Compound, Space group, System, Theory, Remark, Defect formation energy at mid-gap [eV]
trigonal ordered Ge0.75Si0.25O2, P3221, "phosphorus at the silicon position (PSi), in the growth that favours it most", r2SCAN with HSE06 band edges, further charges may be stable, -0.84
tetragonal lanthanum orthoniobate (LaNbO4), I41/a, "interstitial lanthanum (La_{i}), in the growth that favours it most", r2SCAN with HSE06 band edges, -, 3.17
tetragonal DyPS4, I41/acd, "interstitial dysprosium (Dy_{i}), in the growth that favours it most", r2SCAN with HSE06 band edges, -, 2.99
tetragonal ordered GaSb0.5P0.5, I-42d, "hydrogen interstitial defect (H_{i}), in the growth that favours it most", r2SCAN with HSE06 band edges, -, 1.97
K3AlP2, P-1, "Si on Al's site, site 2i at 0.34 0.61 0.99, in the growth that favours it most", r2SCAN+rVV10 with HSE06 band edges, further charges may be stable, -0.02
burpalite (Na2CaZrSi2O7F2), -, "hydrogen interstitial defect (H_{i}), in the growth that favours it most", r2SCAN with HSE06 band edges, -, 0.83
orthorhombic NaTa3O8, Ibam, "hydrogen interstitial defect (H_{i}), in the growth that favours it most", r2SCAN with HSE06 band edges, further charges may be stable, 0.30
orthorhombic Zn2TaN3, Cmc21, "tantalum on the zinc site (TaZn), in equilibrium with the phases into which the crystal would decompose", r2SCAN with HSE06 band edges, -, 1.54
two-layer pseudowollastonite (monocalcium silicate), C2/c, "lithium at the calcium position (LiCa), site 8f at 0.09 0.24 0.5, in the growth that favours it most", r2SCAN with HSE06 band edges, further charges may be stable, 0.59
Ag2CdO4, I41/a, "F on O's site, in equilibrium with the phases into which the crystal would decompose", r2SCAN with HSE06 band edges, further charges may be stable, 0.45
triclinic Au(SeO3)Cl, P-1, "fluorine at the oxygen position (FO), site 2i at 0.34 0.65 0.05, in equilibrium with the phases into which the crystal would decompose", r2SCAN+rVV10 with HSE06 band edges, further charges may be stable, 0.75
nordenskiöldine (CaSn(BO3)2), -, "interstitial oxygen (O_{i}), in the growth that favours it most", r2SCAN with HSE06 band edges, further charges may be stable, 3.13
Li2CdSnS4, Pmn21, "F on S's site, site 2a at 0 0.34 0.11, in the growth that favours it most", r2SCAN with HSE06 band edges, further charges may be stable, 1.35
orthorhombic indium(II) sulfide (InS), Pnnm, "hydrogen interstitial defect (H_{i}), in the growth that favours it most", r2SCAN with HSE06 band edges, -, 1.21
Lu2Mo3O12, Pbcn, "interstitial Lu, in the growth that favours it most", r2SCAN with HSE06 band edges, -, 0.71
TmAgSe2, P212121, "Pm on Tm's site, in the growth that favours it most", r2SCAN with HSE06 band edges, -, 0.08
type-II clathrate germanium, Fd-3m, "interstitial germanium (Ge_{i}), in the growth that favours it most", r2SCAN with HSE06 band edges, further charges may be stable, 1.85
monoclinic Ge2SiS4, P21/c, "fluorine at the sulfur position (FS), site 4e at 0.25 0.54 0.41, in the growth that favours it most", r2SCAN+rVV10 with HSE06 band edges, further charges may be stable, 0.88
tetragonal HgBeTe2, I-42d, "aluminum at the beryllium position (AlBe), in the growth that favours it most", r2SCAN+rVV10 with HSE06 band edges, -, 0.46
monoclinic zirconium oxide, P21/c, "chlorine interstitial defect (Cl_{i}), in the growth that favours it most", r2SCAN with HSE06 band edges, further charges may be stable, 4.71
CdSiP2, I-42d, "Si on P's site, in the growth that favours it most", r2SCAN with HSE06 band edges, -, 1.13
cubic ordered In1.5Ga0.5O3, Ia-3, "silicon at the gallium position (SiGa), in the growth that favours it most", r2SCAN with HSE06 band edges, further charges may be stable, -0.26
wolframite-type ScTaO4, P2/c, "N on O's site, site 4g at 0.28 0.39 0.06, in the growth that favours it most", r2SCAN with HSE06 band edges, -, 1.65
CaCu2O4, I41/a, "F on O's site, in equilibrium with the phases into which the crystal would decompose", r2SCAN with HSE06 band edges, -, 0.74